DFT results

## K2NiPuO6 [I4/mmm, No. 139]
r2SCAN+U shifted to the HSE06 gap results
long-wavelength index of refraction: 3.05
electronic contribution to the dielectric constant: 9.31
real part of the complex refractive index at 589 nm: 2.46
birefringence Δn at long wavelengths: 0.995
refractive-index anisotropy at 589 nm: 0.053
photon energy at which the direct absorption coefficient reaches 1 μm⁻¹: 1.30 eV

## K2PdICl3 [Amm2, No. 38]
r2SCAN+rVV10 shifted to the HSE06 gap results
long-wavelength index of refraction: 1.87
electronic contribution to the dielectric constant: 3.51
real part of the complex refractive index at 589 nm: 1.97
birefringence Δn at long wavelengths: 0.330
refractive-index anisotropy at 589 nm: 0.429
photon energy at which the direct absorption coefficient reaches 1 μm⁻¹: 2.75 eV

## C24H14F12N4O8Rh2 [P-1, No. 2]
r2SCAN+rVV10 shifted to the HSE06 gap results
long-wavelength index of refraction: 2.09
electronic contribution to the dielectric constant: 4.39
birefringence Δn at long wavelengths: 1.240
refractive-index anisotropy at 589 nm: 1.902
photon energy at which the direct absorption coefficient reaches 1 μm⁻¹: 1.46 eV

## K2Fe2CrSe4 [C2/m]
r2SCAN shifted to the HSE06 gap results
long-wavelength index of refraction: 2.64
electronic contribution to the dielectric constant: 6.98
real part of the complex refractive index at 589 nm: 2.57
birefringence Δn at long wavelengths: 0.735
refractive-index anisotropy at 589 nm: 0.630
photon energy at which the direct absorption coefficient reaches 1 μm⁻¹: 1.53 eV